Simulation summary

Li4MnSiO6 (C2) was studied in r2SCAN+U, where its mean Bader basin volume (Li) equals 2.8 Å³, its mean Bader basin volume (Mn) equals 6.5 Å³, its mean Bader basin volume (Si) equals 2.5 Å³ and its mean Bader basin volume (O) equals 12.4 Å³.
Y$_3$ZrPd$_{12}$ (P4/mmm) was studied in r2SCAN, where its mean Bader basin volume (Y) equals 13.2 Å³, its mean Bader basin volume (Zr) equals 12.5 Å³ and its mean Bader basin volume (Pd) equals 18.1 Å³.
RaGeF6 (R-3) was studied in r2SCAN, where its mean Bader basin volume (Ra) equals 26.5 Å³, its mean Bader basin volume (Ge) equals 5.4 Å³ and its mean Bader basin volume (F) equals 13.9 Å³.
Within r2SCAN, Ag$_2$GaSnS$_4$ (I-4) is found to have a mean Bader basin volume (Ag) of 22.7 Å³, a mean Bader basin volume (Ga) of 12.9 Å³, a mean Bader basin volume (Sn) of 23.5 Å³ and a mean Bader basin volume (S) of 27.5 Å³.
Within r2SCAN, La$_4$MgGa$_2$ (R-3m) is found to have a mean Bader basin volume (La) of 29.4 Å³, a mean Bader basin volume (Mg) of 18.4 Å³ and a mean Bader basin volume (Ga) of 36.7 Å³.
Within r2SCAN+rVV10, C20H22N2O (P1) is found to have a mean Bader basin volume (C) of 10.3 Å³, a mean Bader basin volume (H) of 6.6 Å³, a mean Bader basin volume (O) of 17.7 Å³ and a mean Bader basin volume (N) of 12.0 Å³.
Ni5IrGa6 (C2/m) was studied in r2SCAN, where its mean Bader basin volume (Ni) equals 12.0 Å³, its mean Bader basin volume (Ir) equals 18.6 Å³ and its mean Bader basin volume (Ga) equals 11.5 Å³.
Within r2SCAN, MgTi$_5$Ir$_6$ (Immm) is found to have a mean Bader basin volume (Mg) of 4.9 Å³, a mean Bader basin volume (Ti) of 8.8 Å³ and a mean Bader basin volume (Ir) of 21.6 Å³.
Mg$_5$Pd$_4$Ag (P4/mmm) was studied in r2SCAN, where its mean Bader basin volume (Mg) equals 5.7 Å³, its mean Bader basin volume (Pd) equals 26.5 Å³ and its mean Bader basin volume (Ag) equals 27.6 Å³.
Within r2SCAN, Mg$_3$Al$_2$ (P4$_1$32) is found to have a mean Bader basin volume (Mg) of 8.9 Å³ and a mean Bader basin volume (Al) of 36.0 Å³.
Within r2SCAN, YScAu (Pnma) is found to have a mean Bader basin volume (Y) of 17.7 Å³, a mean Bader basin volume (Sc) of 13.0 Å³ and a mean Bader basin volume (Au) of 40.5 Å³.
Within r2SCAN, Sr$_2$Zn(OH)$_6$ (P2$_1$/c) is found to have a mean Bader basin volume (Sr) of 16.2 Å³, a mean Bader basin volume (Zn) of 9.2 Å³, a mean Bader basin volume (O) of 14.8 Å³ and a mean Bader basin volume (H) of 2.1 Å³.
Within r2SCAN, V (Pmma) is found to have a mean Bader basin volume (V) of 13.4 Å³.
Sc$_5$PtCu$_4$ (P4/mmm) was studied in r2SCAN, where its mean Bader basin volume (Sc) equals 11.3 Å³, its mean Bader basin volume (Pt) equals 26.0 Å³ and its mean Bader basin volume (Cu) equals 22.2 Å³.
LaCuPBr (R-3m) was studied in r2SCAN+rVV10, where its mean Bader basin volume (La) equals 21.3 Å³, its mean Bader basin volume (Cu) equals 14.2 Å³, its mean Bader basin volume (P) equals 23.0 Å³ and its mean Bader basin volume (Br) equals 37.8 Å³.
Within r2SCAN, CaRhIn (P-62m) is found to have a mean Bader basin volume (Ca) of 13.7 Å³, a mean Bader basin volume (Rh) of 27.7 Å³ and a mean Bader basin volume (In) of 23.3 Å³.